Simulation summary

r2SCAN+rVV10 run on I41/amd WB(001) on P63/mmc Mg(10-10) finished: interfacial work of separation = 2.46 J m⁻², minimum interfacial distance = 2.17 angstrom, CPD = 1.04 eV
r2SCAN+rVV10 run on SrCl2(111) [Fm-3m]/CsICl2(01-12) [R-3m], coincidence cell 2 finished: interfacial work of separation = 0.198 J m⁻², minimum interfacial distance = 3.06 angstrom, interface dipole = 0.339 eV
r2SCAN+rVV10 run on P63mc PbI2(0001) on R-3c Al2O3(0001) finished: interfacial work of separation = 0.347 J m⁻², minimum interfacial distance = 2.99 angstrom, interface dipole = -1.22 eV
r2SCAN+rVV10 run on RhTe(10-11) [P63/mmc]/La2O3(01-11) [P-3m1] (remark: this method failed a lab check: work of separation) finished: interfacial work of separation = 0.875 J m⁻²
r2SCAN+rVV10 run on Cu(001)/rhombohedral trifluoride-type AlF3(01−12) stack (remark: this method failed a lab check: a work of adhesion's change between two substrates) finished: interfacial work of separation = 0.41 J m⁻², work of adhesion (lesser of the work of separation and twice the metal surface energy) = 0.41 J m⁻², θc = 143 °
r2SCAN+rVV10 run on ZrNi3(10-10) [P63/mmc]/TiSi2(111) [Fddd] finished: interfacial work of separation = 3.87 J m⁻², minimum interfacial distance = 2.15 angstrom, CPD = 0.31 eV
r2SCAN+rVV10 run on BaHfN2(001) [P4/nmm]/InGaAs2(001) [P-4m2] [zincblende (100)] finished: interfacial work of separation = 1.31 J m⁻², minimum interfacial distance = 1.94 angstrom, interface dipole = -3.11 eV
r2SCAN+rVV10 run on I-4 BPO4(100) on C2/c SrAl4O7(001) finished: interfacial work of separation = 1.61 J m⁻², minimum interfacial distance = 1.40 angstrom, interface dipole = 2.35 eV
r2SCAN+rVV10 run on WP2(010) [Cmc21]/ZrS2(0001) [P-3m1] (remark: this method failed a lab check: work of separation) finished: interfacial work of separation = 0.334 J m⁻²
r2SCAN+rVV10 run on LaTe(100) [Fm-3m]/TiSi(210) [Pnma] finished: interfacial work of separation = 1.37 J m⁻², minimum interfacial distance = 2.91 angstrom, CPD = -1.36 eV
r2SCAN+rVV10 run on TaN(10-10) [P-6m2]/ZnSe(110) [F-43m] (remark: this method failed a lab check: work of separation) finished: interfacial work of separation = 0.344 J m⁻²
r2SCAN+rVV10 run on Pm-3m NiAl(110) on F-43m CdS(110) (remark: this method failed a lab check: work of separation) finished: interfacial work of separation = 1.28 J m⁻²